{"formula": "gamma-tantalum oxynitride", "xc": "r2SCAN meta-GGA", "proportion of the positive part of the thermal expansion coefficient α at 300 K cancelled by phonons with Grüneisen parameter γ < 0, from the r2SCAN functional [%]": 38, "r2SCAN full-QHA average linear CTE at 300 K [ppm/K]": 2.0}
{"formula": "Ca2Ni3O8", "sg": "C2/m", "xc": "r2SCAN meta-GGA", "proportion of the positive part of the thermal expansion coefficient α at 300 K cancelled by phonons with Grüneisen parameter γ < 0, from the r2SCAN functional [%]": 2, "r2SCAN full-QHA average linear CTE at 300 K [ppm/K]": 6.3}